DFT results

With r²SCAN+U+rVV10, we obtain for the (01-13) surface of Ni(OH)2 (P-3m1) (ending in H (out of NiH2) over O, NiH (out of NiH2) and O) an unoccupied surface-state position below the conduction band edge of 0.48 eV and a tensile surface stress τ averaged over in-plane directions of 0.4 N/m.